First-principles data

PbSnS2 (lead tin sulfide) in P4/mmm / SevenNet-0 (machine-learned potential) / unit cell volume 103.8 Å³ / number of formula units Z 1
Pb2YPaS6 (lead yttrium protactinium sulfide) in R3 / r2SCAN+rVV10 / cell volume (hexagonal axes) 805.2 Å³ / number of formula units Z 3 / volume per atom 26.84 Å³
Sc4NbOs4Rh in P4/m / DFT (r2SCAN) / unit cell volume (10 atoms) 163.5 Å³
Ag-Al compound AgAl7 in Fm-3m / N12 / unit cell volume (32 atoms) 508.1 Å³
Ag2NiO2 (silver nickel oxide) in R-3m / HISS (remark: doubtful: it relaxed to a cell whose proportions differ from the given one's by over 8%) / unit-cell volume (hexagonal axes, 15 atoms) 179.2 Å³
K3YI6 (potassium yttrium iodide) in R-3 / DFT-PBEsol / unit cell volume (hexagonal axes) 1387 Å³ / number of atoms in the cell 30
Li2Zr(CN2)3 in R-3c / r2SCAN+D4 / cell volume (hexagonal axes) 821.5 Å³ / number of formula units Z 6
vacancy-ordered double perovskite ZrRb2Cl6 in Fm-3m / PET-OMAD-S+D3(BJ) (machine-learned potential) / volume of the conventional unit cell (Z = 4) 953.3 Å³ / volume per atom 26.48 Å³
Ir4Zr4SiGe3 in Pm / SevenNet-0 (machine-learned potential) / unit cell volume 203.6 Å³ / number of formula units Z 1
In2GaAlSb4 (indium gallium aluminum antimonide) in R3m / DFT-PBE / cell volume (hexagonal axes) 798.8 Å³ / number of formula units Z 3 / volume per atom 33.28 Å³
Na3DyBr6 (sodium dysprosium bromide) in R3 / r2SCAN+rVV10 / volume of the conventional unit cell (hexagonal axes, 30 atoms) 896.7 Å³
AlTi5GeSi8 in Amm2 / DFT (r2SCAN) / conventional cell volume (Z = 4) 868.8 Å³
half-Heusler BiNiSc / r2SCAN+rVV10 / volume of the conventional unit cell 236.8 Å³ / number of atoms in the cell 12
Al2VO4 (aluminum vanadium oxide) in P4122 / DFT (r2SCAN) / cell volume (28 atoms) 266.3 Å³
Sc5Sb4Te in I4/m / HSEsol / unit cell volume (Z = 2) 489.5 Å³
Hf4Ti2C3N3 in Pm / PET-OMAD-S (machine-learned potential) / unit cell volume 133.6 Å³ / number of atoms in the cell 12
PbIBr in R-3 / DFT-PBE / cell volume V (hexagonal axes, 54 atoms) 3380 Å³ / volume per atom 62.59 Å³
TiPtSi in P-62m / DFT-PBEsol / conventional cell volume 131.4 Å³ / number of formula units Z 3
MnTaSe4 (manganese tantalum selenide) in C2/m / r2SCAN+rVV10 / cell volume V (12 atoms) 269.3 Å³
Mn-Pt-Zn compound MnPt4Zn5 in Pmma / DFT (r2SCAN) / unit-cell volume 284.2 Å³ / number of atoms in the cell 20 / volume per atom 14.21 Å³
Bi2O2Se in I4/mmm / DFT (r2SCAN) / unit cell volume (10 atoms) 186.1 Å³
TiAl in P-3m1 / DFT (LDA) / volume of the conventional unit cell 63.84 Å³ / number of atoms in the cell 4
omega-Nb in P6/mmm / GFN1-xTB (tight binding) / unit cell volume (3 atoms) 59.46 Å³
Au-Cu-Sn compound AuCu3Sn4 in P-3m1 / DFT-PBEsol / cell volume 154.5 Å³ / number of formula units Z 1